Simulation summary

[r2SCAN] monoclinic Bi4Ti3O12: highest polar longitudinal frequency = 864 cm-1
[r2SCAN] Sr3B2S6 (C2/c): highest polar longitudinal frequency = 888 cm-1
[r2SCAN] AlVO4 (P-1): highest polar longitudinal frequency = 1084 cm-1
[r2SCAN] baddeleyite-type NbON: highest polar longitudinal frequency = 805 cm-1